Computed values

r2SCAN+U+rVV10 gives PbCuO2 (No. 164) a μ₀M (noncollinearity allowed) of 0.00 T and a net moment per magnetic atom from an unconstrained noncollinear calculation of 0.00 μ_B.